1. Mg4BiSbAs2O12 in Amm2: r²SCAN+D4 harmonic mean of the directional hole effective masses 3.076 m0, highest phonon frequency at q = 0 for the cell used in the calculation 964.5 cm-1
2. triclinic ZnMg₃Cd₂Se₆ in P1, no. 1: DFT (r2SCAN) harmonic mean of the directional hole effective masses 0.475 m0, arithmetic mean of the Voigt and Reuss shear moduli 18.19 GPa, Hill-averaged Young's modulus 48.90 GPa, VRH Poisson's ratio 0.344, longitudinal wave velocity of the polycrystalline aggregate 4.181 km/s